crystal & method & result \\
\hline
zinc oxide (000$\bar{1}$) with a Pt$_2$Ge overlayer & r2SCAN & areal energy density of the interface 1.01 J m-2 \\
aluminum nitride (000$\bar{1}$) with a LaCu$_2$ overlayer & r2SCAN & areal energy density of the interface 1.37 J m-2 \\
gallium antimonide (110) with an IrGa overlayer & r2SCAN & areal energy density of the interface 0.57 J m-2 \\
SiGe(001) with a Re$_2$P overlayer & r2SCAN & areal energy density of the interface 1.44 J m-2 \\
InAlAs$_2$(001) with a holmium overlayer & r2SCAN & areal energy density of the interface -2.70 J m-2 \\
Sb on c-BN(110) & r2SCAN & areal energy density of the interface 3.31 J m-2 \\
Cd$_2$SeTe(001) with a PdIn overlayer & r2SCAN & areal energy density of the interface 0.668 J m-2 \\
6H-SiC(0001) with an osmium overlayer & r2SCAN & areal energy density of the interface 2.00 J m-2 \\
6H-SiC(0001) with a ruthenium diboride overlayer & r2SCAN & areal energy density of the interface 1.84 J m-2 \\
3C-SiC(110) with a tantalum trialuminide overlayer & r2SCAN & areal energy density of the interface 2.52 J m-2 \\
Au/Ir & r2SCAN & excess energy per unit interface area 1.034 J m-2; separation work per unit interface area 2.357 J m-2 \\
zinc selenide (001) with a Gd$_3$Si$_5$ overlayer & r2SCAN & areal energy density of the interface -0.84 J m-2 \\